Crystal; Symmetry; Functional; Result
YBi₂O₄Cl; P4/mmm, no. 123; r2SCAN; "unit cell volume 134.0 Å³; number of formula units Z 1"
Mg₆As; P-3, no. 147; r2SCAN; "unit cell volume (Z = 8) 1301 Å³; volume per atom 23.23 Å³"